Simulation summary

## Ca₂Ni₄GeSi (space group P-3m1, no. 164)
DFT (r2SCAN) results
energy above hull: 14 meV/atom
cohesive energy: 4.41 eV/atom
states at Fermi level: 0.54 per eV per atom
unenhanced Sommerfeld coefficient: 10.16 mJ/(mol K²)
density: 5.05 g/cm³

## Ca₃HfZr₂N₆ (space group C2/m, no. 12)
DFT (r2SCAN) results
vibrational entropy (50 K): 10 J/(mol K)
vibrational entropy (100 K): 47 J/(mol K)
vibrational entropy (200 K): 143 J/(mol K)
vibrational entropy (298 K): 229 J/(mol K)
vibrational entropy (600 K): 413 J/(mol K)
vibrational entropy (1000 K): 559 J/(mol K)

## Y₂Mn₃FeAl₄C₂ (space group Fmmm, no. 69)
PBEsol+DMFT results
electronic heat capacity coefficient γ: 58.50 mJ/(mol K²)

## NaNd2OsO6 (space group P21/c)
DFT (r2SCAN) results
vibrational entropy (50 K): 18 J/(mol K)
vibrational entropy (100 K): 60 J/(mol K)
vibrational entropy (200 K): 146 J/(mol K)
vibrational entropy (298 K): 219 J/(mol K)
vibrational entropy (600 K): 372 J/(mol K)
vibrational entropy (1000 K): 495 J/(mol K)